Q: What does HSE06 give for C30H26N12S2 in P-1, triclinic?
A: The calculated smallest valence-to-conduction band separation at the same k-point is 1.17 eV and the calculated band gap with SOC is 1.16 eV.

Q: What does r2SCAN give for ZnLu2O4 in Fd-3m, cubic?
A: The magnetic moment is 0.00 μ_B/atom.